Formula, Symmetry, Method, max. thickness-shear k² [%], "Maximum clamped-film piezoelectric constant e_31,f [C/m²]", Maximum energy harvesting figure of merit [GPa]
Ba3Pb2(BO3)3Cl, C2221, DFT-r2SCAN, 0.5, 0.17, 0.25
Ca4Bi6O13, Amm2, DFT-r2SCAN, 4.6, 0.80, 5.2
Ba4Si2Te5Se3, P1, r2SCAN+rVV10 and r2SCAN, 0.2, 0.07, 0.05
Ag2SiSe3, Cc, r2SCAN+rVV10 and r2SCAN, 2.1, 0.25, 0.71
Ba5P2O2, Ima2, r2SCAN+rVV10 and r2SCAN, 9.3, 0.98, 4.8
SrCaSeS, R3m, r2SCAN+rVV10 and r2SCAN, 0.1, 0.04, 0.02
Na2ZnSi2O6, Fdd2, DFT-r2SCAN, 10.1, 0.78, 9.7
LaY2ScSe6, R3, r2SCAN+rVV10 and r2SCAN, 0.9, 0.26, 0.44
RuSeS, Pmn21, DFT-r2SCAN, 0.0, 0.12, 0.08
half-Heusler TaRuSb, -, DFT-r2SCAN, 6.0, 1.38, 7.1
BaCaMgP2, Cmc21, r2SCAN+rVV10 and r2SCAN, 7.5, 0.87, 4.7
NaSrP, P-62m, r2SCAN+rVV10 and r2SCAN, 0.5, 0.17, 0.21